Simulation summary

r2SCAN meta-GGA run on Pt3Cd [Cmmm] finished: principal EFG component Vzz at the Cd site = 5.49 ×10²¹ V/m², EFG asymmetry parameter η at the Cd site = 0.48
r2SCAN meta-GGA run on Tm3Al2 [#136] finished: total magnetization excluding 4f moments = 0.00 μB per formula unit
r2SCANh run on W4O11I2 [#15] finished: volume = 17.4 Å³/atom
r2SCAN meta-GGA run on Bi2Mo3O12 [Pbcn], (100) surface finished: VBM depth below vacuum = 7.61 eV
r2SCAN+rVV10 with HSE06 band edges run on MgHg2Se3 [#44], Se vacancy, Wyckoff 4d, x = 0, y = 0.16, z = 0.25, most favourable chemical potentials for this defect (remark: further charges may be stable) finished: defect formation energy ΔHD,q (q = +2, EF = EV) = 0.01 eV, defect formation energy ΔHD,q (q = 0, EF = EV) = 1.44 eV
r2SCAN+rVV10 with HSE06 band edges run on Pm-3m FeRh(110) on Fm-3m Xe(110) (remark: this method failed a lab check: a barrier's change between two metals on one substrate) finished: electron Schottky barrier = 2.97 eV, hole Schottky barrier = 4.00 eV
HSE06 hybrid DFT run on Rb9In4As7 [#2] finished: calculated direct gap Eg^dir = 1.07 eV
r2SCAN meta-GGA run on monoclinic AlNbO4 [C2/m] finished: elastic stiffness constant C46 = -4.2 GPa
r2SCAN+rVV10 run on Zn2SiTe4 [#82] finished: volumetric mass density = 5.44 g cm⁻³, E_compound − E_competing phases = 15 meV/atom, cohesive energy (E_coh) = 2.91 eV per atom
r2SCAN meta-GGA run on Rb2Hg7 [#164] finished: plasma frequency = 3.5 eV, r.m.s. band velocity at the Fermi level = 0.70 ×10⁶ m/s, DOS at EF summed over both spin channels = 0.30 per eV per atom, electron-phonon coupling strength = 0.92, transport EPC parameter = 0.90, phonon energy ħω where cumulative λtr(ω) reaches λtr/2 = 2.7 meV
r2SCAN meta-GGA run on La2Pd5Si2 [#123] finished: N(EF) = 0.45 per eV per atom
GGA-PBEsol run on InGaAl2N4 [#111] finished: lowest Γ-point phonon frequency excluding acoustic modes (imaginary reported as negative) = 152.9 cm-1, orientation-averaged phonon thermal conductivity at 300 K = 83.86 W/m-K, κL perpendicular to c at 300 K = 91.10 W/m-K, lattice thermal conductivity in the c direction at 300 K = 69.37 W/m-K, average κL at 300 K (isotopically pure) = 85.55 W/m-K
the study of a defect (r2SCAN, against HSE06's band edges, with one trapped carrier's self-interaction removed) run on ordered Ga0.25Al0.75N [#6], Mg incorporated on the Ga sublattice finished: defect formation energy at mid-gap under the most favorable growth conditions = 0.57 eV
r2SCAN+rVV10 run on Ba2Pt3AgSb4 [#115] finished: principal EFG component Vzz at the Ba site = -2.32 ×10²¹ V/m², EFG asymmetry parameter η at the Ba site = 0.65, magnitude of the Ba quadrupole coupling constant = 13.3 MHz, highest NQR transition frequency for Ba = 7.09 MHz, principal EFG component Vzz at the Ag site = -1.54 ×10²¹ V/m², EFG asymmetry parameter η at the Ag site = 0.00
r2SCAN+rVV10 run on TaS2–monolayer MoSi2N4 interface finished: unrelaxed work of adhesion = 0.322 J m⁻², interface distance d = 3.30 angstrom, WF of the contact = 6.13 eV, shift of the vacuum level caused by the 2D overlayer = -0.682 eV
r2SCAN+U run on LaCoIrO6 [#149] finished: elastic stiffness constant C11 = 240 GPa, elastic stiffness constant C12 = 124 GPa, elastic stiffness constant C13 = 104 GPa, elastic stiffness constant C33 = 186 GPa, elastic stiffness constant C44 = 54.2 GPa, elastic stiffness constant C15 = -22.8 GPa
r2SCAN+rVV10 run on Mg3MnTe4 [#115] finished: frequency of the highest phonon mode = 293 cm-1, centroid of the phonon DOS = 152 cm-1, Debye temperature θD from the average phonon frequency = 292 K, widest phononic band gap = 53 cm-1, zero-point vibrational energy = 28.3 meV/atom, isochoric specific heat capacity (298 K) = 0.295 J g⁻¹ K⁻¹
r2SCAN+rVV10 with HSE06 band edges run on orthorhombic BiSbSe3 [Pnma], Tb on Bi's site, in the growth that favours it most finished: formation energy with the Fermi level at midgap = 0.24 eV
r2SCAN, against HSE06's band edges run on CoSb2-type iridium pernitride, Cl at an interstitial site finished: depth ΔE of the deepest defect level from the closer of Ec and Ev = 0.11 eV
r2SCAN+rVV10 run on NaLi2TlBr6 [R3] finished: electron effective mass m* = 0.93 m_e
r2SCAN meta-GGA run on Sr6Mg7H26 [C2/m] finished: E_above_hull = 3 meV/atom, cohesive energy (E_coh) = 2.61 eV per atom, volumetric mass density = 2.60 g cm⁻³
r2SCAN meta-GGA run on LaIn5 [#71] finished: shear modulus = 22.8 GPa, modulus of elasticity = 59.5 GPa, lateral contraction ratio ν = 0.31, volumetric mass density = 7.38 g cm⁻³, bulk modulus B = 50.8 GPa, AU = 0.53
r2SCAN meta-GGA run on α′-gallium(III) sulfide [#9] finished: CBM shift per unit temperature at 300 K excluding lattice expansion = -0.48 meV/K, zero-point renormalization of the conduction band minimum at fixed lattice parameters = -81 meV, CBM renormalization at 300 K without thermal expansion = -183 meV
HSE06 hybrid DFT run on monoclinic sodium antimony disulfide, (110) surface plane, Na termination above S, from the bulk band edges finished: VBM depth below vacuum = 4.39 eV